Computed values

Q: What does DFT-r2SCAN give for Ca4SbAsO in I4mm?
A: The m_e* is 0.30 m_e.

Q: What does DFT-r2SCAN give for Sr2BiAlO6 in Fm-3m?
A: The m_e* is 0.23 m_e.

Task: estimate the TM result for CaPtH4 in Immm.
Answer: m_e* 0.26 m_e

Q: What does DFT-r2SCAN give for Cu2CdZrS2Se2 in Fmm2?
A: The m_e* is 0.76 m_e.

Task: estimate the r2SCAN+rVV10 result for Ca3Cu2O4I2 in I4/mmm.
Answer: m_e* 1.10 m_e

Task: estimate the r2SCAN+rVV10 result for LaAuS2 in Pnnm.
Answer: m_e* 0.42 m_e

Q: What does DFT-r2SCAN give for MgGa2SiSb4 in I-42m (remark: doubtful)?
A: The m_e* is 0.06 m_e.

Q: What does DFT-r2SCAN give for Mg2CdHgSe4 in Pm?
A: The m_e* is 0.16 m_e.